Simulation summary

With OFR2, we obtain for monoclinic Pt8AlSnGe6 [Pm] a magnetic moment per formula unit of 0.00 μB. With r2SCAN meta-GGA, we obtain for tetragonal CoRh4 [I4/m] (remark: another spin order may be lower) a total magnetic moment of 3.57 μB/formula unit.